First-principles data

Compound  Symmetry  Method  Result
Ir₆Al₁₉  C2/m, No. 12  r²SCAN  volume of the conventional unit cell 1584 Å³; number of atoms in the cell 100
Au₂CdSnSeTe₃  Cm, No. 8  PET-OMAD-S (machine-learned potential)  unit cell volume (Z = 2) 498.2 Å³
TiRhCu  Cmcm  PET-OMat-S (machine-learned potential)  conventional cell volume (12 atoms) 172.7 Å³
AuNiSn₂  P6̄m2, No. 187  PBE  unit-cell volume 163.0 Å³; number of atoms in the cell 8
BeZn₅SSe₅  Pm, No. 6  PET-MAD-S 1.6+D3(BJ) (machine-learned potential)  unit-cell volume (12 atoms) 250.4 Å³
In₃CuAl₃Ge₂  P6̄2m, No. 189  HSE12s  cell volume V 175.8 Å³; number of atoms in the cell 9
Ta₆FeP₂  P6̄2m, No. 189  r²SCAN  unit cell volume 140.4 Å³; number of formula units Z 1; volume per atom 15.60 Å³
MgAgSb  F-43m  r²SCAN  unit-cell volume 275.3 Å³; number of formula units Z 4